DFT results

MgNi3Rh3P4 (P-6m2, hexagonal) / r²SCAN, harmonic, at constant volume / harmonic heat capacity at 298 K by r2SCAN 245 J/(mol K)
CaYAsSe (R3m) / r²SCAN+rVV10 / vibrational entropy (50 K) 11.6 J/(mol K) / vibrational entropy (100 K) 44.8 J/(mol K) / vibrational entropy (200 K) 100.4 J/(mol K) / vibrational entropy (298 K) 137.6 J/(mol K) / vibrational entropy (600 K) 205.2 J/(mol K) / vibrational entropy (1000 K) 256.0 J/(mol K)
HT-TiPtGe (Pnma, orthorhombic) / r²SCAN / energy above hull 131 meV/atom / cohesive energy 5.59 eV/atom / states at Fermi level 0.12 per eV per atom / unenhanced Sommerfeld coefficient 0.87 mJ/(mol K²) / density 11.22 g/cm³ / formation energy with spin-orbit coupling -0.830 eV/atom
Li7In2 (P-3m1, trigonal) / r²SCAN / energy above hull 8 meV/atom / cohesive energy 2.02 eV/atom / states at Fermi level 0.45 per eV per atom / unenhanced Sommerfeld coefficient 9.45 mJ/(mol K²) / density 2.79 g/cm³